First-principles data

formula	space group	theory	remark	magnetic moment [μB per atom]
LaMnC2	Cc, No. 9	r2SCAN	-	0.57
NdTa2O6F	Imma	r2SCAN	4f moments left out	0.00
PdNiCl6	R-3	PBE0	not the ground state	0.25
Dy3Cu3Sb4	I-43d, No. 220	r2SCAN	4f moments left out	0.00
Mn2FeCuN	P4/mmm	r2SCAN	-	1.93
BaSrNiF6	P3m1	DD-PBE0	-	0.22
CrMnSb2O8	Cmmm	optPBE-vdW	-	0.57
Zn2Nb2Se5	P2_1/c, No. 14	r2SCAN+rVV10	-	0.00